Simulation summary

Formula & Symmetry & Case & Theory & Remark & Result \\
\hline
C1 V4 & I4$_{1}$/amd, tetragonal & - & r²SCAN & - & imaginary part of the interband dielectric function at 0.5 eV 75; imaginary part of the interband dielectric function at 0.75 eV 51; imaginary part of the interband dielectric function at 1 eV 42; imaginary part of the interband dielectric function at 1.25 eV 37; imaginary part of the interband dielectric function at 1.5 eV 39; imaginary part of the interband dielectric function at 2 eV 30 \\
Hg2SeS & P1 & - & SCAN+rVV10 & - & cell volume per atom 25.8 Å^3/atom \\
Cu2 La1 Sc1 & P4/mmm, tetragonal & - & r²SCAN & - & cell volume per atom 20.1 Å^3/atom \\
BiRhS & P213 & Rh vacancy, in the growth that favours it most & r2SCAN with HSE06 band edges & further charges may be stable & charge-state +1 formation energy (E$_{F}$ at the VB maximum) 1.92 eV; charge-state 0 formation energy (E$_{F}$ at the VB maximum) 2.11 eV; charge-state -1 formation energy (E$_{F}$ at the VB maximum) 2.28 eV; charge-state -2 formation energy (E$_{F}$ at the VB maximum) 2.86 eV; charge-state -3 formation energy (E$_{F}$ at the VB maximum) 3.58 eV \\
Cs1 I1 O3 & R3m, rhombohedral & p-type conduction & HSE06 with spin–orbit coupling & - & highest power factor normalised by the relaxation time at 300 K 3.9 ×10¹⁰ W/(m K² s); highest power factor normalised by the relaxation time at 600 K 10 ×10¹⁰ W/(m K² s); highest power factor normalised by the relaxation time at 900 K 18 ×10¹⁰ W/(m K² s) \\
Ni1 Si4 Zr4 & C2/m, monoclinic & - & r²SCAN & - & Fermi-level DOS projected onto Zr 4d orbitals (per eV per Zr atom) 0.83; Fermi-level DOS projected onto Ni 3d orbitals (per eV per Ni atom) 0.84; Fermi-level DOS projected onto Si 3p orbitals (per eV per Si atom) 0.14 \\
BaAl2ZrO6 & R32 & at 6 GPa & r²SCAN & - & electron effective mass 1.51 m₀ \\
Hf4N3 & C2/m & - & r2SCAN+SOC & doubtful: it includes the strain energy of another functional's geometry & formation energy per atom -1.65 eV per atom \\
La1 Li1 O4 Pt2 & P4$_{2}$/mmc, tetragonal & - & HSE06 & - & computed bandgap 1.11 eV \\
Cu1 In1 Pd2 & P4/mmm, tetragonal & - & r²SCAN & - & imaginary part of the interband dielectric function at 3 eV 9.1; imaginary part of the interband dielectric function at 5 eV 5.9 \\
As4 Ge1 Zn2(100) surface & Pnma, orthorhombic & outermost layer As, subsurface Zn$_{2}$GeAs, from the bulk band edges & HSE06 & - & surface ionisation energy 5.18 eV \\
Pr5 Tl3 & I4/mcm, tetragonal & - & r²SCAN & - & electronic density of states at the Fermi level N(E$_{F}$) 0.69 per eV per atom \\
Mg1 Sn3 & Pm$\bar{3}$m, cubic & - & PBEsol & - & wavenumber of the lowest-lying optical phonon at the Brillouin zone centre (negative if imaginary) 42.50 cm-1 \\
Co1 Ge1 Mn2 & F$\bar{4}$3m, cubic & +1.5% shear strain between [110] and [001] & r²SCAN & doubtful: the run may have ended in a false, metastable or unconverged electronic or spin state & density of states N(E) averaged over approximately E$_{F}$ ± 0.2 eV 0.450 states/eV per atom; mean Fermi speed 4.261 10⁵ m/s; spin polarization around the Fermi energy -17.46 %; highest spin moment of any atom 3.839 Bohr magnetons; E(ε) − E(0) 0.698 meV/atom; shear stress σ$_{s}$ 1.090 GPa \\
CuAlSe$_{2}$(110)/ZnSnP$_{2}$(110) heterojunction & - & - & HSE06 & not checked against measurements & valence band offset E$_{v}$(CuAlSe$_{2}$) − E$_{v}$(ZnSnP$_{2}$) -0.25 eV; conduction band offset E$_{c}$(CuAlSe$_{2}$) − E$_{c}$(ZnSnP$_{2}$) 0.33 eV \\
Ge4 Pb1 Si3 & R3m, rhombohedral & - & PET-MAD-S 1.6 (machine-learned potential) & metallic, and in good metals electrons carry most of the heat; the lattice part leaves out scattering by electrons, so may be too high & wavenumber of the lowest-lying optical phonon at the Brillouin zone centre (negative if imaginary) 37.10 cm-1; κ$_{l}$,avg (300 K) 14.79 W/m·K; κ$_{lat}$ ⊥ c at 300 K 20.23 W/m·K; c-axis lattice thermal conductivity at 300 K 3.915 W/m·K; orientation-averaged phonon thermal conductivity at 300 K for isotopically pure material 17.44 W/m·K \\
Al1 La1 Zn1 & C2/m, monoclinic & - & r²SCAN & - & single-crystal elastic constant C46 -2.7 GPa \\
Ca3 N6 Ta1 Y2 & C2/m, monoclinic & - & r²SCAN & - & single-crystal elastic constant C44 82.6 GPa; single-crystal elastic constant C55 85.2 GPa; single-crystal elastic constant C66 103 GPa; single-crystal elastic constant C15 0.9 GPa; single-crystal elastic constant C25 -2.2 GPa; single-crystal elastic constant C35 -1.9 GPa \\
Ag1 F11 Pd1 Sn2 & C2/m, monoclinic & - & HSE06 & - & computed bandgap 2.50 eV \\
Cs1 Li1 O4 S1 & Pnma, orthorhombic & - & r²SCAN & - & electron density-of-states effective mass 0.52 m₀; effective density of states in the conduction band at 300 K 9.5e+18 cm⁻³; energy difference between the first and second conduction bands 0.64 eV; hole effective mass 4.3 m₀; m$_{h}$* (DOS) 7.6 m₀; hole effective density of states (Nv) at 300 K 5.3e+20 cm⁻³ \\
Zr$_{2}$N$_{2}$S(0001)/Cu$_{2}$O(111) heterojunction & - & - & r2SCAN+rVV10 with HSE06 band edges & - & valence band offset E$_{v}$(Zr$_{2}$N$_{2}$S) − E$_{v}$(Cu$_{2}$O) -0.33 eV; conduction band offset E$_{c}$(Zr$_{2}$N$_{2}$S) − E$_{c}$(Cu$_{2}$O) -0.85 eV \\
Mo8 O12 Sr1 & P4/mnc, tetragonal & double counting: following, bands: r2scan, kelvin: 600 & r2SCAN+DMFT at 600 K & - & minimum of the magnetic-ion character at the VBM and at the CBM (DMFT, 0 if gapless or if the gap is set by a wide band) 0.00 % \\
Pd6 W1 Zn1 & P4/mmm, tetragonal & - & r²SCAN & - & imaginary part of the interband dielectric function at 3 eV 21; imaginary part of the interband dielectric function at 5 eV 7.0 \\
Cs1 O12 P3 U2 & P2$_{1}$/c, monoclinic & - & r2SCAN+U & - & mean Bader effective charge Q$_{B}$ of Cs 0.92 e; mean Bader effective charge Q$_{B}$ of U 2.80 e; mean Bader effective charge Q$_{B}$ of P 3.89 e; mean Bader effective charge Q$_{B}$ of O -1.52 e \\